First-principles data

W3S5Se (P3m1) by rVV10 => lowest optical-branch frequency at the BZ center (negative for an imaginary mode) 19.86 1/cm
ZnPtF6 (R-3) by r2SCAN => ε(0) 5.5
NiPdSi (P4/nmm) by LDA => formation energy per atom -0.73 eV atom⁻¹
BeZnSnPbP4 (I-4) by HISS => mean atomic volume 21.4 A^3/atom
Fm-3m Fe3Si(111) on R-3m NaYS2(0001), fit 2 by r²SCAN+rVV10 with HSE06 band edges (remark: this method failed a lab check: a barrier's change between two metals on one substrate) => n-type Schottky barrier height 0.305 eV, p-type Schottky barrier height 2.88 eV
Rh3Si5 (C2/m), spin polarization neglected by r2SCAN => formation energy per atom -0.50 eV atom⁻¹
ruthenium ditelluride (P-31m) by r2SCAN => magnetic moment 0.00 μ_B/atom
Ba2AlSi (Amm2) by r2SCAN => K0 29 GPa